According to r2SCAN+SOC, positive charge carriers (holes) in B4Ba2O11Sc2 (C2/c) has a maximum PF/τ at 300 K of 9.8 ×10¹⁰ W/(m K² s), a maximum PF/τ at 600 K of 14 ×10¹⁰ W/(m K² s) and a maximum PF/τ at 900 K of 13 ×10¹⁰ W/(m K² s). At the r2SCAN+SOC level, negative charge carriers (e⁻) in monoclinic germanium monophosphide (C2/m) (remark: The undoped crystal's own electrons and holes change the coefficient by 10 μV/K or more up to 10¹⁹ per cm³ at 900 K, and the second set's often at heavier doping and lower temperature too. Those values hang on the gap, and on giving electrons and holes the same relaxation time. r2SCAN usually makes a gap too narrow. HSE06 gives these bands a gap of 1.10 eV) shows a maximum PF/τ at 300 K of 17 ×10¹⁰ W/(m K² s), a maximum PF/τ at 600 K of 56 ×10¹⁰ W/(m K² s) and a maximum PF/τ at 900 K of 100 ×10¹⁰ W/(m K² s). At the r2SCAN+SOC level, positive charge carriers (holes) in alpha-strontium carbodiimide shows a maximum PF/τ at 300 K with a Seebeck coefficient of at least 100 μV/K in magnitude of 13 ×10¹⁰ W/(m K² s). According to r2SCAN+SOC, negative charge carriers (e⁻) in vimsite (calcium metaborate dihydrate) has a maximum PF/τ at 300 K of 3.1 ×10¹⁰ W/(m K² s), a maximum PF/τ at 600 K of 8.5 ×10¹⁰ W/(m K² s) and a maximum PF/τ at 900 K of 15 ×10¹⁰ W/(m K² s). At the r2SCAN+SOC level, negative charge carriers (e⁻) in As2BeK4 (R-3m) shows a maximum PF/τ at 300 K of 2.2 ×10¹⁰ W/(m K² s), a maximum PF/τ at 600 K of 6.1 ×10¹⁰ W/(m K² s) and a maximum PF/τ at 900 K of 11 ×10¹⁰ W/(m K² s). According to r2SCAN+SOC, positive charge carriers (holes) in double perovskite Ca2InO6Sb (remark: The holes are so heavy that they may hop rather than move in bands, which the calculation assumes) has a maximum PF/τ at 300 K of 10 ×10¹⁰ W/(m K² s), a maximum PF/τ at 600 K of 12 ×10¹⁰ W/(m K² s) and a maximum PF/τ at 900 K of 12 ×10¹⁰ W/(m K² s). At the HSE06+SOC level, negative charge carriers (e⁻) in AgO6TaW (R3) shows a maximum PF/τ at 300 K of 30 ×10¹⁰ W/(m K² s), a maximum PF/τ at 600 K of 68 ×10¹⁰ W/(m K² s) and a maximum PF/τ at 900 K of 100 ×10¹⁰ W/(m K² s). At the r2SCAN+SOC level, negative charge carriers (e⁻) in AgAl2CuS4 (I-42m) shows a maximum PF/τ at 300 K of 2.1 ×10¹⁰ W/(m K² s), a maximum PF/τ at 600 K of 5.6 ×10¹⁰ W/(m K² s) and a maximum PF/τ at 900 K of 14 ×10¹⁰ W/(m K² s). According to r2SCAN+SOC, negative charge carriers (e⁻) in As3Be2PSi2 (C2) has a maximum PF/τ at 300 K of 8.4 ×10¹⁰ W/(m K² s), a maximum PF/τ at 600 K of 30 ×10¹⁰ W/(m K² s) and a maximum PF/τ at 900 K of 60 ×10¹⁰ W/(m K² s). According to r2SCAN+SOC, positive charge carriers (holes) in O11Sn4Sr4 (Pm) (remark: The undoped crystal's own electrons and holes change the coefficient by 10 μV/K or more up to 10¹⁹ per cm³ at 600 K and up to 10²⁰ at 900 K, and the second set's often at heavier doping and lower temperature too. Those values, of which some even have their sign reversed, hang on the gap, and on giving electrons and holes the same relaxation time. r2SCAN usually makes a gap too narrow. HSE06 gives these bands a gap of 0.64 eV) has a maximum PF/τ at 300 K of 5.8 ×10¹⁰ W/(m K² s), a maximum PF/τ at 600 K of 12 ×10¹⁰ W/(m K² s) and a maximum PF/τ at 900 K of 17 ×10¹⁰ W/(m K² s). According to r2SCAN+SOC, holes in AgHg2GaS4 (I-42m) (remark: The undoped crystal's own electrons and holes change the coefficient by 10 μV/K or more up to 10¹⁸ per cm³ at 600 K and up to 10¹⁹ at 900 K, and the second set's often at heavier doping and lower temperature too. Those values, of which some even have their sign reversed, hang on the gap, and on giving electrons and holes the same relaxation time. r2SCAN usually makes a gap too narrow. HSE06 gives these bands a gap of 1.20 eV) has a maximum PF/τ at 300 K with a Seebeck coefficient of at least 100 μV/K in magnitude of 15 ×10¹⁰ W/(m K² s). At the r2SCAN+SOC level, positive charge carriers (holes) in CHf2N4 (P-3m1) shows a maximum PF/τ at 300 K of 13 ×10¹⁰ W/(m K² s), a maximum PF/τ at 600 K of 32 ×10¹⁰ W/(m K² s) and a maximum PF/τ at 900 K of 55 ×10¹⁰ W/(m K² s). According to HSE06+SOC, positive charge carriers (holes) in CaSe4Sr3 (P4/mmm) has a maximum PF/τ at 300 K of 5.9 ×10¹⁰ W/(m K² s), a maximum PF/τ at 600 K of 15 ×10¹⁰ W/(m K² s) and a maximum PF/τ at 900 K of 26 ×10¹⁰ W/(m K² s). At the DFT-HSE06 level, negative charge carriers (e⁻) in rocksalt erbium monoantimonide (Fm-3m) shows a maximum PF/τ at 300 K of 1.0 ×10¹⁰ W/(m K² s), a maximum PF/τ at 600 K of 4.0 ×10¹⁰ W/(m K² s) and a maximum PF/τ at 900 K of 8.9 ×10¹⁰ W/(m K² s). According to r2SCAN+SOC, negative charge carriers (e⁻) in CsCuF4 (I4/mcm) (remark: The electrons are so heavy that they may hop rather than move in bands, which the calculation assumes) has a maximum PF/τ at 300 K of 7.8 ×10¹⁰ W/(m K² s), a maximum PF/τ at 600 K of 5.8 ×10¹⁰ W/(m K² s) and a maximum PF/τ at 900 K of 4.2 ×10¹⁰ W/(m K² s). According to HSE06+SOC, electrons in BaAg2GeTe3S (P1) has a maximum PF/τ at 300 K with a Seebeck coefficient of at least 100 μV/K in magnitude of 2.5 ×10¹⁰ W/(m K² s), a maximum PF/τ at 600 K with a Seebeck coefficient of at least 100 μV/K in magnitude of 6.8 ×10¹⁰ W/(m K² s) and a maximum PF/τ at 900 K with a Seebeck coefficient of at least 100 μV/K in magnitude of 16 ×10¹⁰ W/(m K² s). At the r2SCAN+SOC level, positive charge carriers (holes) in AgCuHgS4Sn (I-4) (remark: The undoped crystal's own electrons and holes change the coefficient by 10 μV/K or more up to 10¹⁹ per cm³ at 300 K, up to 10²⁰ at 600 K and up to 10²⁰ at 900 K, and the second set's often at heavier doping and lower temperature too. Those values, of which some even have their sign reversed, hang on the gap, and on giving electrons and holes the same relaxation time. r2SCAN usually makes a gap too narrow. HSE06 gives these bands a gap of 0.72 eV) shows a maximum PF/τ at 300 K of 15 ×10¹⁰ W/(m K² s), a maximum PF/τ at 600 K of 41 ×10¹⁰ W/(m K² s) and a maximum PF/τ at 900 K of 59 ×10¹⁰ W/(m K² s). According to r2SCAN+SOC, positive charge carriers (holes) in Al2BaO8Ti2 (P-3) has a maximum PF/τ at 300 K of 20 ×10¹⁰ W/(m K² s), a maximum PF/τ at 600 K of 27 ×10¹⁰ W/(m K² s) and a maximum PF/τ at 900 K of 25 ×10¹⁰ W/(m K² s). According to HSE06+SOC, negative charge carriers (e⁻) in Ag2Ga2S3Te (C2) has a maximum PF/τ at 300 K of 1.6 ×10¹⁰ W/(m K² s), a maximum PF/τ at 600 K of 4.5 ×10¹⁰ W/(m K² s) and a maximum PF/τ at 900 K of 7.9 ×10¹⁰ W/(m K² s). At the r2SCAN+SOC level, negative charge carriers (e⁻) in S2SnSr (P2_1/c) shows a maximum PF/τ at 300 K of 9.2 ×10¹⁰ W/(m K² s), a maximum PF/τ at 600 K of 26 ×10¹⁰ W/(m K² s) and a maximum PF/τ at 900 K of 45 ×10¹⁰ W/(m K² s). According to r2SCAN+SOC, electrons in BaSc2(SeO3)4 (P-1) has a maximum PF/τ at 300 K of 12 ×10¹⁰ W/(m K² s), a maximum PF/τ at 600 K of 15 ×10¹⁰ W/(m K² s) and a maximum PF/τ at 900 K of 17 ×10¹⁰ W/(m K² s).